[PW91] Co₆Pd (space group #12) (remark: another spin order may be lower): total magnetic moment per formula unit = 10.42 μB
[PBEsol] Nd₂FeIrO₆ (space group #123) (remark: another spin order may be lower): total magnetic moment = 10.07 μB/formula unit